Simulation summary

Task: estimate the r2SCAN result for Ni4TiHf2Si4 (Immm).
Answer: quadrupole coupling size (Ti) 7.80 MHz, highest NQR line (Ti) 1.67 MHz, field gradient Vzz (Ni) -2.26 ×10²¹ V/m², field gradient's asymmetry (Ni) 0.73, quadrupole coupling size (Ni) 8.87 MHz and highest NQR line (Ni) 4.81 MHz

Q: What does r2SCAN give for Pd4MnV (Pmmm)?
A: The quadrupole coupling size (Mn) is 19.4 MHz and the highest NQR line (Mn) is 5.49 MHz.